Simulation summary

When rhombohedral LaGaO3 (R-3c) is calculated with MACE-MPA-0 (machine-learned potential), the unit cell volume (hexagonal axes, Z = 6) is 363.9 Å³. When VFeAs2 (P2_1/m) is calculated with r2SCAN meta-GGA, the cell volume (8 atoms) is 122.0 Å³. When Ti4CdSb (P-6m2) is calculated with SevenNet-l3i5 (machine-learned potential), the cell volume is 107.4 Å³ and the number of atoms in the cell is 6. When Pd3Si2 (R-3m) is calculated with DFT (PBEsol), the unit cell volume (hexagonal axes, Z = 3) is 210.8 Å³. When La2FeAlO6 (P4/mmm) is calculated with MACE-MPA-0 (machine-learned potential), the unit cell volume is 116.8 Å³ and the number of atoms in the cell is 10. We ran mBEEF on CdAl2S4 (I4/m) and found that its conventional cell volume (Z = 2) is 341.6 Å³ and its volume per atom is 24.40 Å³. We ran r2SCAN meta-GGA on LaLuNi2Al4 (Amm2) and found that its volume of the unit cell is 294.1 Å³ and its number of formula units Z is 2. When SbVSe4 (P-6m2) is calculated with PBE+D3(BJ), the unit-cell volume (Z = 1) is 133.6 Å³ and the volume per atom is 22.27 Å³. When NbIr2Cu (P4/mmm) is calculated with OFR2, the volume of the conventional unit cell (Z = 1) is 56.88 Å³ and the volume per atom is 14.22 Å³. We ran r2SCAN meta-GGA on CdGa4Sb4Se (R3m) and found that its unit cell volume (hexagonal axes) is 866.3 Å³ and its number of formula units Z is 3. We ran r2SCAN meta-GGA on YIr3 (R-3m) and found that its volume of the conventional unit cell (hexagonal axes, Z = 9) is 631.4 Å³. When RbSn2Sb2 (R-3m) is calculated with r2SCAN+rVV10, the unit cell volume (hexagonal axes) is 516.6 Å³ and the number of formula units Z is 3. We ran PET-OMat-S (machine-learned potential) on SrLi2Au2Al2 (R-3m) and found that its cell volume V (hexagonal axes, Z = 3) is 445.5 Å³. We ran r2SCAN meta-GGA on Ag4RuO5 (P-1) and found that its unit cell volume is 271.4 Å³ and its number of formula units Z is 2. We ran GFN1-xTB (tight binding) on wurtzite AlP and found that its unit cell volume is 86.02 Å³ and its number of atoms in the cell is 4. When CoAu3 (R-3m) is calculated with EAM (force field), the conventional cell volume (hexagonal axes, Z = 3) is 187.1 Å³.